Compound; Symmetry; System; Functional; Electronic heat capacity coefficient [mJ/(mol K²)]
orthorhombic YCo; Cmcm; lattice fixed to that of YGe; PBEsol+DMFT; 8.600